- NbW4PtAl2 in Pm, monoclinic: mBEEF volume of the unit cell (Z = 1) 122.0 Å³, volume per atom 15.25 Å³
- hcp Re in P63/mmc: HSE06 volume of the unit cell (2 atoms) 29.06 Å³
- MnAt2 in C2/m, monoclinic: r2SCAN+rVV10 volume of the unit cell 217.2 Å³, number of formula units Z 2, volume per atom 36.20 Å³
- ScInGeSiO7 in P1, triclinic: MACE-MPA-0 (machine-learned potential) volume of the unit cell 139.4 Å³, number of atoms in the cell 11
- NiWO4 (nickel tungstate) in P-1, triclinic: r2SCAN+U volume of the unit cell (12 atoms) 150.0 Å³
- Sr2TiRuO6 in I4/m: PBE+rVV10L volume of the unit cell (Z = 2) 242.8 Å³
- ScRhGa5 in P4/mmm, tetragonal: MS2 volume of the unit cell 116.8 Å³, number of atoms in the cell 7
- CoCuSn2 in P-3m1, trigonal: TM volume of the unit cell (Z = 1) 68.74 Å³
- Ag4Se3S in Pm, monoclinic: PET-OMat-S (machine-learned potential) volume of the unit cell (8 atoms) 177.5 Å³, volume per atom 22.18 Å³
- Eu4PtPd in C2/m: PET-OMat-S (machine-learned potential) volume of the unit cell 421.1 Å³, number of formula units Z 2, volume per atom 35.09 Å³
- SrGa2 (strontium digallide) in P6/mmm, hexagonal: PBEsol volume of the unit cell 74.98 Å³, number of atoms in the cell 3
- Li3BrI2 in Imm2, orthorhombic: PET-OMat-S+D3(BJ) (machine-learned potential) volume of the unit cell 339.7 Å³, number of formula units Z 2, volume per atom 28.30 Å³
- LuMo2Si2 in I4/mmm, tetragonal: HSE06 volume of the unit cell (Z = 2) 170.0 Å³, volume per atom 17.00 Å³
- Al2Pt in P4/mmm, tetragonal: r2SCAN volume of the unit cell (3 atoms) 52.33 Å³
- Cs4Ag3F8 in I4/mmm, tetragonal: PBE volume of the unit cell (Z = 2) 755.7 Å³
- LiSrBi2I in P4/nmm, tetragonal: r2SCAN+rVV10 volume of the unit cell (Z = 2) 306.7 Å³
- LaOBr in P4/nmm: vdW-DF2 volume of the unit cell (Z = 2) 142.4 Å³
- stannite CFTS: PBE volume of the unit cell 321.5 Å³, number of formula units Z 2
- Bi2O3 in Fdd2: PBEsol volume of the unit cell (40 atoms) 654.4 Å³
- LiAs3O8 in C2/m, monoclinic: SevenNet-0 (machine-learned potential) volume of the unit cell (24 atoms) 305.9 Å³
- InAlBP3 in Cm, monoclinic: PBEsol volume of the unit cell 220.7 Å³, number of formula units Z 2, volume per atom 18.39 Å³
- KCuH2 in C2/m, monoclinic: MS1 volume of the unit cell (Z = 4) 255.3 Å³
- BiIrTe in Pca2_1, orthorhombic: rev-vdW-DF2 volume of the unit cell (Z = 4) 285.1 Å³, volume per atom 23.76 Å³
- HfZrSe4 in Pmmn, orthorhombic: PBE volume of the unit cell (12 atoms) 288.9 Å³